compound, symmetry, case, functional, remark, magnetic moment [μB per atom]
(100) As2CuU surface, P4/nmm, 5.9 Å film, LDA, -, 0.48
Ni13Ga3Ge6, P3121, -, r²SCAN, -, 0.00
Ir6MnV3, P2_1/m, -, r²SCAN, -, 0.00
Cs2I5MoO, I4mm, -, r²SCAN, not the ground state, 0.11